Computed values

With r²SCAN+U, we obtain for Sr2CoO2Cl2 (space group I4/mmm, no. 139) a Vzz at the Cl nucleus of 1.43 ×10²¹ V/m², an EFG asymmetry (Cl) of 0.00, a modulus of the chlorine nuclear quadrupole coupling e²Qq/h of 2.82 MHz and a highest ν_NQR(Cl) of 1.41 MHz.
With HSE06+SOC, we obtain for CB electrons in TeSeO4 (space group Cc, no. 9) a Seebeck coefficient (1e+18 cm⁻³ doping, 600 K) of -665 μV K⁻¹, a Seebeck coefficient (1e+19 cm⁻³ doping, 600 K) of -466 μV K⁻¹, a Seebeck coefficient (1e+20 cm⁻³ doping, 600 K) of -270 μV K⁻¹ and a Seebeck coefficient (1e+21 cm⁻³ doping, 600 K) of -91 μV K⁻¹.
Calculations on the (100) surface plane of cesium aluminum antimonide Cs3AlSb2 (space group P2_1/c, no. 14) with r²SCAN+rVV10 yield a surface ionization potential (IP) of 1.90 eV.
With HSE06, we obtain for Ga7P2As4Sb (space group R3m) a theoretical band gap of 0.59 eV.